| Crystal | Space group | Method | Conventional cell volume [Å³] | Number of formula units Z |
|---|---|---|---|---|
| Ga2Al2PAs3 | #42 | r²SCAN | 710.1 | 4 |